First-principles data

At the r2SCANh level, ZnBeTe$_{2}$ (space group P$\bar{4}$m2) shows a computed bandgap energy of 2.58 eV.